1. MnLaF$_5$ in No. 15: r²SCAN+U 11 component of the elastic stiffness tensor in Voigt notation 166 GPa, 12 component of the elastic stiffness tensor in Voigt notation 35.8 GPa, 13 component of the elastic stiffness tensor in Voigt notation 62.2 GPa, 22 component of the elastic stiffness tensor in Voigt notation 117 GPa, 23 component of the elastic stiffness tensor in Voigt notation 62.0 GPa, 33 component of the elastic stiffness tensor in Voigt notation 107 GPa
2. Na2Y3(TeO3)4Cl3 in C2/c: r2SCAN 44 component of the elastic stiffness tensor in Voigt notation 26.5 GPa, 55 component of the elastic stiffness tensor in Voigt notation 37.3 GPa, 66 component of the elastic stiffness tensor in Voigt notation 25.8 GPa, 15 component of the elastic stiffness tensor in Voigt notation -17.1 GPa, 25 component of the elastic stiffness tensor in Voigt notation -4.4 GPa, 35 component of the elastic stiffness tensor in Voigt notation -15.3 GPa
3. ZnCrF6 in R-3: r²SCAN+U mean Zn Bader volume 8.4 Å^3, mean Cr Bader volume 6.3 Å^3, mean F Bader volume 13.5 Å^3
4. wurtzite-kesterite ZnAg$_2$SiS$_4$, substitutional P impurity at the Si site (P$_{Si}$): r²SCAN with HSE06 band edges (remark: further charges may be stable) (+/−) transition level above the valence band 2.16 eV, (+/−) transition level below the conduction band 0.79 eV
5. NbYON$_2$ in No. 1: r2SCAN mean Y Bader volume 12.6 Å^3, mean Nb Bader volume 9.6 Å^3, mean O Bader volume 12.6 Å^3, mean N Bader volume 13.7 Å^3
6. Mn$_2$MgB$_4$ (112) in No. 71: r2SCAN vacuum work function 4.38 eV
7. Al$_9$Ni$_3$Y in No. 155: r2SCAN temperature coefficient of resistance (TCR) at room temperature 0.41 % per K, electrical resistivity at 77 K 1.1 μΩ·cm, resistivity of a 8 nm nanowire along the most favorable of the three axes at room temperature 43 μΩ·cm, current-weighted electron mean free path at room temperature 24 nm, transport relaxation time τ$_{tr}$ (Drude model, 300 K) 34 fs, electronic contribution to the thermal conductivity at room temperature (Wiedemann–Franz law) 59 W/(m·K)
8. Ca6SnGe2 in Immm: r2SCAN ρ × λ (worst axis) 172 ×10⁻¹⁶ Ω m², spin polarisation of the current -4 %
9. MgSiTeO$_6$ (0001) in No. 163, half a plane of Mg termination above 3 O, from the bulk band edges: r2SCAN E$_{vac}$ − E$_{CBM}$ 2.78 eV
10. PdZnMgF$_6$ in No. 163: r2SCAN phonon free energy at 50 K 51 meV per atom, phonon free energy at 100 K 49 meV per atom, phonon free energy at 200 K 38 meV per atom, phonon free energy at 298 K 19 meV per atom, phonon free energy at 600 K -81 meV per atom, phonon free energy at 1000 K -271 meV per atom
11. Si$_{17.9}$Y$_{10.9}$B$_{7.7}$O$_{63.6}$ glass: r²SCAN+rVV10 (remark: a learned potential made the glass) speed of sound (longitudinal) 5.39 km/s, shear sound velocity 3.01 km/s
12. CsBe4P3 in P4/mmm: r²SCAN+rVV10 maximum directional lattice thermal conductivity at room temperature from the Boltzmann transport equation with r2SCAN 14.07 W/(m·K)